DFT results

PbSn2S3 in P-3m1 (-2.25% [1-100] uniaxial strain) was studied in r2SCAN, where its energy relative to the unstrained cell equals 2.626 meV/atom and its uniaxial stress, positive in tension equals -1.432 GPa.
MgBeGe2P4 in I-4 (biaxially strained by -2.4% in the (001) plane) was studied in LDA, where its energy relative to the unstrained cell equals 8.906 meV/atom and its mean in-plane stress, positive in tension equals -3.178 GPa.
Within N12, CsRb2KH4 in P4/mmm (biaxially strained by -3% in the (001) plane) is found to have an energy relative to the unstrained cell of 5.285 meV/atom and a mean in-plane stress, positive in tension of -0.981 GPa.
thortveitite-type In2Si2O7 (+2% [001] uniaxial strain) was studied in vdW-DF-cx, where its energy relative to the unstrained cell equals 2.009 meV/atom and its uniaxial stress, positive in tension equals 2.697 GPa.